{"formula": "YCoNi2B2", "sg": "Cmmm, No. 65", "xc": "DFT (PBE)", "density [g/cm^3]": 7.15, "formation energy ΔEcp relative to the most competing phases [meV per atom]": 42, "atomisation energy per atom [eV atom⁻¹]": 5.69, "DOS at EF [per eV per atom]": 0.38}
{"formula": "2H-ScCuO2", "case": "P substitutional on O, dopant: P, 25%", "xc": "DFT (PBE)", "computed electronic gap between occupied and empty levels [eV]": 0.000}
{"formula": "HfTaNb2N4", "sg": "P-6m2, No. 187", "xc": "r2SCAN meta-GGA", "lowest ω_opt(Γ) (< 0 if imaginary) [1/cm]": 83.02}
{"formula": "rutile magnesium fluoride", "sg": "P42/mnm, No. 136", "case": "at 6 GPa", "xc": "DFT (PBEsol)", "relative volume change [%]": -5.133}